DFT results

PBEsol predicts that Pd4Bi4TeSe3 (space group R3) has a volume of the conventional unit cell (hexagonal axes) of 818.0 Å³, a number of atoms in the cell of 36 and a volume per atom of 22.72 Å³.

r²SCAN predicts that Hf3NbN4 (space group Cmmm) has a volume of the conventional unit cell (16 atoms) of 182.6 Å³.

r2SCAN+rVV10 predicts that PmBr3 (space group R-3) has a volume of the conventional unit cell (hexagonal axes, Z = 6) of 879.8 Å³ and a volume per atom of 36.66 Å³.

PET-OMat-S (machine-learned potential) gives V4WRu (space group Cmmm) a volume of the conventional unit cell (12 atoms) of 165.8 Å³.

r²SCAN gives CuIn6Sb2 (space group P-62m) a volume of the conventional unit cell (Z = 1) of 229.6 Å³.

r2SCAN+D4 predicts that Na2Be4(B2O5)(BO3)2 (space group P1) has a volume of the conventional unit cell (168 atoms) of 1591 Å³.

r²SCAN predicts that Ag2Nb4O11 (space group R3c) has a volume of the conventional unit cell (hexagonal axes, 102 atoms) of 1243 Å³ and a volume per atom of 12.19 Å³.

r²SCAN gives Sc4CuC2 (space group Cmcm) a volume of the conventional unit cell (Z = 4) of 449.7 Å³.

PBEsol predicts that Na4MoN2O2 (space group P-1) has a volume of the conventional unit cell (18 atoms) of 269.2 Å³.

r²SCAN predicts that CoNi9Sb2 (space group P4/mmm) has a volume of the conventional unit cell (Z = 1) of 143.5 Å³.

r²SCAN gives CrPd8 (space group I4/mmm) a volume of the conventional unit cell of 266.4 Å³, a number of atoms in the cell of 18 and a volume per atom of 14.80 Å³.

r²SCAN gives Li2Pd (space group Fm-3m) a volume of the conventional unit cell of 210.7 Å³ and a number of formula units Z of 4.

r2SCAN+rVV10 gives SrIr4Bi12 (space group Im-3) a volume of the conventional unit cell of 934.0 Å³, a number of atoms in the cell of 34 and a volume per atom of 27.47 Å³.

MACE-MPA-0 (machine-learned potential) predicts that Ti4C2O (space group C2/m) has a volume of the conventional unit cell of 160.3 Å³ and a number of formula units Z of 2.

r2SCAN+rVV10 predicts that Cs2RhO3 (space group Cmcm) has a volume of the conventional unit cell of 641.5 Å³ and a number of formula units Z of 4.

r²SCAN gives Hf3Pb2CN (space group R3m) a volume of the conventional unit cell (hexagonal axes, Z = 3) of 400.5 Å³.

HISS gives Pb4MgSe2Te3 (space group R3m) a volume of the conventional unit cell (hexagonal axes) of 915.9 Å³ and a number of formula units Z of 3.

r2SCAN+U gives CrRhTiO6 (space group P4_2nm) a volume of the conventional unit cell of 183.1 Å³ and a number of formula units Z of 2.

MACE-MPA-0 (machine-learned potential) gives LuAlO3 (space group R3c) a volume of the conventional unit cell (hexagonal axes, Z = 6) of 307.3 Å³ and a volume per atom of 10.24 Å³.

SevenNet-0 (machine-learned potential) gives CaNiF5 (space group Immm) (remark: doubtful: it relaxed to a cell whose proportions differ from the given one's by over 8%) a volume of the conventional unit cell of 206.4 Å³ and a number of formula units Z of 2.

r²SCAN predicts that La3IrSn3Ge2 (space group P-62m) has a volume of the conventional unit cell (Z = 1) of 226.5 Å³ and a volume per atom of 25.17 Å³.

r²SCAN predicts that WMo2C3 (space group P-62m) has a volume of the conventional unit cell (6 atoms) of 62.22 Å³.

r²SCAN predicts that SrMgTiPt2 (space group I-4m2) has a volume of the conventional unit cell of 211.3 Å³ and a number of atoms in the cell of 10.

PET-OMat-S (machine-learned potential) gives Mn2RuZnC (space group P4/mmm) (remark: not the ground state) a volume of the conventional unit cell (5 atoms) of 60.53 Å³.